At the DFT-r2SCAN level, La2O2S [P6_3/mmc, no. 194] (at 300 K) shows a frequency below which phonons contribute 50% of κ_L in 100 nm grains of 83 cm-1 and a frequency below which phonons contribute 90% of κ_L in 100 nm grains of 164 cm-1.
According to DFT-r2SCAN, BaAl4Sb2O12 [I4/m] (at 600 K) has a frequency below which phonons contribute 50% of κ_L in 100 nm grains of 92 cm-1 and a frequency below which phonons contribute 90% of κ_L in 100 nm grains of 349 cm-1.